Simulation summary

B2 ScCu | r2SCAN | scattering efficiency of the strongest Raman line: 0 ×10⁻⁹ per cm per sr | Raman efficiency (total): 0 ×10⁻⁹ per cm per sr